First-principles data

formula	space group	method	result
rock-salt InP	Fm-3m	r2SCAN	unit-cell volume 165.9 Å³; number of atoms in the cell 8
Sc2SeO	R-3m	PBEsol	cell volume V (hexagonal axes, Z = 3) 178.5 Å³
alpha-GeTe	R3m	PET-OMat-S (machine-learned potential)	volume of the unit cell (hexagonal axes, Z = 3) 170.1 Å³; volume per atom 28.34 Å³
Rb3Lu3Te2S4	R-3m	r2SCAN+rVV10	unit cell volume (hexagonal axes) 1031 Å³; number of formula units Z 3
Zn3CdSb4P4	P1	PBEsol	unit cell volume 276.0 Å³; number of atoms in the cell 12
Lu4Te3S3	Pm	vdW-DF2	unit cell volume 314.0 Å³; number of formula units Z 1
ErBiV2W2O12	P21	r2SCAN+U	volume of the unit cell (36 atoms) 425.9 Å³; volume per atom 11.83 Å³
Ca2Zn3O5	R-3m	PBEsol	volume of the unit cell (hexagonal axes) 333.7 Å³; number of atoms in the cell 30; volume per atom 11.12 Å³
SrCa2In2As4	C2/m	PBEsol	cell volume 509.2 Å³; number of formula units Z 2
Sc2FeGa4Ge2	I4/mmm	PBEsol	unit cell volume (Z = 2) 300.4 Å³; volume per atom 16.69 Å³
Fe3O4	Imma	r2SCANh	conventional cell volume 593.6 Å³; number of atoms in the cell 56; volume per atom 10.60 Å³
Na4H4TeSSe2	Cm	HSE12s	volume of the unit cell 492.9 Å³; number of atoms in the cell 24; volume per atom 20.54 Å³